When CsAu₃In₆ [P-3m1, no. 164] is calculated with r2SCAN, the volume per atom is 28 Å³/atom.